When an In atom occupying a Cd lattice site in magnesium mercury cadmium selenide (Mg₂HgCdSe₄) (space group #121) (at the allowed chemical potentials that minimize its formation energy) is calculated with r²SCAN+rVV10 with HSE06 band edges, the formation energy with Fermi level in mid gap is -0.26 eV.
We ran r²SCAN with HSE06 band edges on interstitial H in AgInW2O8 (space group P2/c) and found that its transition level above valence band (+1/0) is 2.80 eV and its transition level below conduction band (+1/0) is 0.72 eV.
We ran r²SCAN on intermetallic CuZn₃Ga (space group #63) and found that its lattice constant a is 4.287 Å, its lattice constant b is 11.61 Å, its lattice constant c is 5.739 Å, its density is 7.662 g/cm³, its mean distance to the nearest neighbour is 2.523 Å and its shortest distance between two atoms is 2.497 Å.
When intermetallic MgNiIn (space group #70) is calculated with r²SCAN, the quadrupole coupling size (Ni) is 12.6 MHz, the highest NQR line (Ni) is 6.32 MHz, the field gradient Vzz (In) is -15.4 ×10²¹ V/m², the field gradient's asymmetry (In) is 0.55, the quadrupole coupling size (In) is 287 MHz and the highest NQR line (In) is 46.6 MHz.
When potassium indium antimonide (K₂InSb) (space group #57) is calculated with HSE06, the computed least direct gap is 0.18 eV, the computed band gap with spin-orbit coupling is 0.12 eV and the computed least direct gap with spin-orbit coupling is 0.13 eV.
When tantalum vanadium nitride (TaV₂N) (space group #12) is calculated with r²SCAN, the states at the Fermi level per eV per atom of its element (Ta 5d) is 0.37, the states at the Fermi level per eV per atom of its element (V 3d) is 0.76 and the states at the Fermi level per eV per atom of its element (N 2p) is 0.076.
We ran r²SCAN with HSE06 band edges on N on O's site in Ba2InNbO6 (space group Fm-3m) (in the growth that favours it most) (remark: further charges may be stable) and found that its formation energy with Fermi level at valence band top (charge +2) is -0.25 eV, its formation energy with Fermi level at valence band top (charge 0) is 2.75 eV and its formation energy with Fermi level at valence band top (charge -1) is 4.56 eV.
We ran r²SCAN on InHfS2 (space group R-3m) and found that its quadrupole coupling size (Hf) is 471 MHz, its highest NQR line (Hf) is 101 MHz, its field gradient Vzz (S) is 2.28 ×10²¹ V/m², its field gradient's asymmetry (S) is 0.00, its quadrupole coupling size (S) is 3.83 MHz and its highest NQR line (S) is 1.92 MHz.
We ran r²SCAN on palladium iridium telluride (Pd₂IrTe₄) (space group #12) and found that its states at the Fermi level is 0.49 per eV per atom.
When the neutral Nb vacancy in A15 Nb₃Sb (simulation box of 32 atoms) is calculated with r²SCAN, the density of states within about 0.4 eV of the Fermi level is 0.632 states/eV per atom.
When nickel iridium oxide (NiIrO₄) (space group #65) is calculated with HSE06, the hole mass in the heaviest direction is 1.7 m_e, the hole density of states mass is 1.2 m_e and the effective density of valence states at 300 K is 3.4e+19 per cm³.
We ran GGA-PBEsol on Ge₂Sn₂STe₃ (space group #123) and found that its elastic constant C44 is 13.22 GPa, its Poisson's ratio (Hill average) is 0.272, its longitudinal speed of sound in a polycrystal is 3.868 km/s, its transverse speed of sound in a polycrystal is 2.167 km/s and its elastic Debye temperature is 240.3 K.
We ran r²SCAN+rVV10 on WN(10-10) [P-6m2] grown on CdCN₂(11-20) [R-3m], lattice match 3 (remark: this method failed a lab check: work of separation) and found that its work of separation is 0.847 J/m².
We ran r²SCANh on sodium magnesium gallium sulfide (NaMg₆GaS₈) (space group #225) and found that its computed band gap is 2.7 eV.
We ran r²SCAN+U on rubidium cerium tin bromide (RbCeSn₂Br₈) (space group #2) and found that its electron mass (along [1−10]) is 11 m_e.
When intermetallic Sc₂Ni₂Al (space group #71) is calculated with r²SCAN, the unscreened plasma energy of free electrons is 4.16 eV, the least unscreened plasma energy over polarisations is 2.31 eV, the lowest plasmon is 14.16 eV, the plasmonic quality −ε1/ε2 at 633 nm is 0.04, the sunlight absorbed by an opaque piece is 41 % and the daylight through a 10 nm film is 28 %.
When Sn₃Ge₃Pb₂ (space group #160) is calculated with HSE06, the formation energy is 0.1 eV/atom.
When NaBaAgHfS₄ (space group #82) is calculated with GGA-PBEsol, the elastic constant C44 is 8.40 GPa, the shear modulus (Hill average) is 12.26 GPa, the Young's modulus (Hill average) is 33.71 GPa, the Poisson's ratio (Hill average) is 0.375, the longitudinal speed of sound in a polycrystal is 3.570 km/s and the transverse speed of sound in a polycrystal is 1.597 km/s.
When the (201) surface plane of tantalum molybdenum carbide (Ta₂Mo₂C₃) (space group #12) is calculated with r²SCAN, the work function is 4.0 eV.
When C₁₅H₁₀F₂O (space group #2) is calculated with r²SCAN+rVV10, the distance to the next valence band is 0.34 eV.
When K2HfBr4Cl2 (space group C2/m) is calculated with r²SCAN+rVV10, the field gradient Vzz (K) is -0.85 ×10²¹ V/m², the field gradient's asymmetry (K) is 0.07, the quadrupole coupling size (K) is 1.24 MHz, the highest NQR line (K) is 0.619 MHz, the field gradient Vzz (Hf) is -12.0 ×10²¹ V/m² and the field gradient's asymmetry (Hf) is 0.14.
When Rb2MnU3O11 (space group R-3c) is calculated with r²SCAN+U, the bulk modulus is 106 GPa.
We ran r²SCAN on amorphous silicon boron oxide (B/(Si+B) = 0.32) (remark: a learned potential made the glass) and found that its static dielectric constant is 3.59.
We ran r²SCAN on CaMo6Se8 (space group R-3) and found that its electrons per atom (filled shells, Mo 4d) is 5.2, its band centre from the Fermi level (filled shells, Mo 4d) is -2.46 eV, its electrons per atom (filled shells, Se 4p) is 4.5 and its band centre from the Fermi level (filled shells, Se 4p) is -3.39 eV.
We ran r²SCAN+rVV10 on C₃H₁₄AgClN₆OS₃ (space group #2) and found that its mean electron effective mass is 3.90 m_e.
We ran r²SCAN on MgHf₂CoNi₂Sb₃ (space group #119) and found that its density is 9.23 g/cm³, its energy above competing phases is 3 meV/atom and its cohesive energy is 4.67 eV/atom.
When hexagonal titanium diboride is calculated with r²SCAN, the states at the Fermi level is 0.12 per eV per atom.
We ran r²SCAN+U on Np(SO₄)₂ (space group #12) and found that its volume is 12 Å³/atom.
When C15 NbCr2 (space group Fd-3m) is calculated with GGA-PBEsol, the density of states within about 0.4 eV of the Fermi level is 1.132 states/eV per atom.
When calcium hafnium zirconium nitride (Ca₂HfZrN₄) (space group #10) is calculated with r²SCAN, the percent change of axes for 1 percent of volume (a) is 0.32, the percent change of axes for 1 percent of volume (b) is 0.32 and the percent change of axes for 1 percent of volume (c) is 0.36.
When a Mg atom occupying an Al lattice site in indium aluminum nitride (In₂AlN₃) (space group #36) is calculated with DD-RSH-CAM (remark: further charges may be stable), the transition level above valence band (0/-1) is 0.83 eV and the transition level below conduction band (0/-1) is 1.49 eV.
When Ru₂Si on top of ZnO(000-1) is calculated with r²SCAN with HSE06 band edges (remark: this method failed its lab check), the electron barrier is -0.52 eV and the hole barrier is 3.02 eV.